{"compound": "AuInSe4", "space_group": "No. 12", "method": "DFT-HSE06", "remark": "doubtful: it relaxed to a cell whose proportions differ from the given one's by over 8%", "lowest optical-branch frequency at the BZ center (negative for an imaginary mode) [cm-1]": 42.42}
{"compound": "Ca2N2Cl", "space_group": "C2/c", "method": "DFT-PBEsol", "lowest optical-branch frequency at the BZ center (negative for an imaginary mode) [cm-1]": 112.3}
{"compound": "La2Sb", "space_group": "No. 139", "method": "r2SCAN+rVV10", "shortest La–La distance [angstrom]": 3.25, "nearest-neighbour bond length d(La–Sb) [angstrom]": 3.36}
{"compound": "CaY3Bi4", "space_group": "P2/c", "method": "r2SCAN+rVV10", "average Bader volume of Ca [Å³]": 15.0, "average Bader volume of Y [Å³]": 17.6, "average Bader volume of Bi [Å³]": 46.5}
{"compound": "famatinite InGa3As4", "system": "temperature: 300", "method": "Boltzmann equation in r2SCAN+rVV10", "average lattice thermal conductivity at 300 K (r2SCAN+rVV10) [W m-1 K-1]": 21.9, "κ_lat along the lowest-conductivity axis (T = 300 K, BTE, r²SCAN) [W m-1 K-1]": 20.94, "ratio of maximum to minimum directional lattice thermal conductivity at 300 K from the Boltzmann transport equation with the r2SCAN functional": 1.07, "mean relative spectral width of the phonon modes at 300 K from Boltzmann transport theory at the r²SCAN level [%]": 0.65, "relative coherence contribution to the lattice thermal conductivity at 300 K (BTE, r2SCAN) [%]": 0.69}
{"compound": "MnPt3", "space_group": "P4/mmm", "system": "+0.8% biaxial strain in the (001) plane", "method": "DFT-PBEsol", "remark": "doubtful", "elastic strain energy [meV atom⁻¹]": 1.791}
{"compound": "Sb2AsSe2", "space_group": "No. 12", "system": "at T = 300 K", "method": "r2SCAN+rVV10", "cutoff frequency for 50% of the phonon heat transport [cm-1]": 32, "cutoff frequency for 90% of the phonon heat transport [cm-1]": 82}
{"compound": "MgHg2S3", "space_group": "Imm2", "method": "DFT-r2SCAN", "index of refraction for a-polarized light": 2.609, "refractive index for light polarized along the b axis": 2.535, "n_c": 2.520}